| Formula | Symmetry | Theory | Wavelength (dip in reflectance) [nm] | Reflectance (dip in reflectance) [%] |
|---|---|---|---|---|
| Sc1 Y2 Zn3 | P4/mmm | r2SCAN | 410 | 45 |
| A15 Ti3Pt | - | r2SCAN | 400 | 41 |
| P3 S1 Te4 Y8 | R-3m | r2SCAN+rVV10 | 410 | 25 |
| Bi2 Ca1 O5 | Cmcm | r2SCAN | 600 | 8 |
| Pd4 V3 | P6/mmm | r2SCAN | 480 | 59 |
| Ca1 La1 P2 Pd2 | P63/mmc | r2SCAN | 550 | 34 |
| Al4 Si1 | I4/m | r2SCAN | 700 | 85 |
| CaPtSi | Pnma | r2SCAN | 450 | 34 |
| Ac2H5 | I41/amd | r2SCAN | 430 | 13 |
| Au3 Ca4 Ge1 | Pmm2 | r2SCAN | 450 | 38 |
| C15 Nd12 Re5 | P-62m | r2SCAN | 580 | 41 |
| MoSi2-type HfPd2 | - | r2SCAN | 480 | 35 |